Simulation summary

We ran WC on tetragonal lead strontium hafnium oxide (Pb2SrHf2O7) (I4/mmm) and found that its volume of the conventional unit cell (Z = 2) is 353.3 Å³. When rhombohedral nickel gallium germanide (Ni8Ga7Ge) (R3) is calculated with r²SCAN, the volume of the conventional unit cell (hexagonal axes, 48 atoms) is 587.5 Å³ and the volume per atom is 12.24 Å³.